r2SCAN meta-GGA gives Ti2LiN3 [C2/m] a B_0 of 211 GPa.
HSE06 with spin–orbit coupling gives electrons in Sr2NbO3N [Cmcm] a maximum power factor divided by relaxation time at 300 K of 9.6 ×10¹⁰ W/(m K² s), a maximum power factor divided by relaxation time at 600 K of 18 ×10¹⁰ W/(m K² s) and a maximum power factor divided by relaxation time at 900 K of 27 ×10¹⁰ W/(m K² s).
r2SCAN meta-GGA gives VIrGe [F-43m] (at 300 K) a cubic-to-harmonic force ratio in percent at classical thermal displacements of 13, a Γ_4ph as a percentage of Γ_total for heat-carrying phonons of 3 and a percentage of κ_lat carried by phonon coherences of 1.
r2SCAN+DMFT at 600 K with a fixed double counting predicts that PtCo3 [Pmmn] (double counting: fixed, bands: r2scan, kelvin: 600) has a magnetic-ion share of the DMFT DOS at the gap edge where that share is smaller (0 if gapless or if a wide band sets the gap) of 0.00 %.
MGGAC gives NiCo5Pd2Ge4 [Fmm2] a net magnetization of 0.42 μB per atom.
r2SCAN meta-GGA predicts that Ga4CuCo2 [P4/mmm] has a ρ_calc of 8.30 g/cc, a decomposition energy (negative if stable) of 49 meV per atom, a cohesive energy E_c of 3.67 eV/atom and an electronic density of states at the Fermi level N(E_F) of 0.33 per eV per atom.
r2SCAN meta-GGA predicts that BiK3O3 [I-43m] has a heat of formation of -1.52 eV/atom.
HSE06 hybrid DFT gives C28H20N4O10 [P-1] a calculated direct band gap of 1.60 eV and a calculated band gap with SOC of 1.58 eV.
r2SCAN meta-GGA predicts that B4P3Sb [P3m1] (+1% uniaxial strain along [1-100]) has a total energy per atom referenced to zero strain of 1.387 meV per atom and a σ (uniaxial, tension positive) of 3.326 GPa.
r2SCAN meta-GGA gives SnPtCu2 [Pmmn] an unscreened plasma energy of the conduction electrons of 6.97 eV, a minimum unscreened plasma energy over polarizations of 6.21 eV, a lowest plasmon excitation energy of 15.60 eV, a negative of the ratio of the real to the imaginary part of the permittivity at 633 nm of 0.44, a total solar absorptance of an opaque surface of 32 % and a visible transmittance T_vis at a film thickness of 10 nm of 35 %.
r2SCAN meta-GGA gives PaCa2Na3S6 [C2/m] an energy above hull (E_hull) of 0.0 meV per atom, a cohesive energy E_c of 4.60 eV/atom, a ρ_calc of 3.43 g/cc and an E_form (SOC) of -1.977 eV/atom.
PET-OMAD-S (machine-learned potential) predicts that TiCu4Te3S [Cm] has a volume of 21.3 Å³ per atom.
r2SCAN meta-GGA gives pyrochlore Sc2Si2O7 [Fd-3m] a mean optical dielectric constant of 4.11.
r2SCAN+U+rVV10 gives rubidium manganese tribromide [P6_3/mmc] a fractional change in magnetic moment per fractional change in volume of 0.06 and a bulk modulus B of 19.5 GPa.
r2SCAN meta-GGA predicts that ordered Hf0.5Ti0.5GeSb [P4mm] (remark: metallic, and in good metals electrons carry most of the heat) has a Pugh's ratio B/G of 1.30, a longitudinal sound velocity of 5.03 km/s, a shear sound velocity of 3.10 km/s, a Debye velocity of 3.42 km/s, a Debye temperature T_D of 376 K and a minimum lattice thermal conductivity κ_min of 0.85 W/mK.
PET-MAD-S 1.6 (machine-learned potential) predicts that ZrCuAu2Te4 [I-42m] (remark: without LO-TO splitting) has an ω_max(Γ) of 204 1/cm.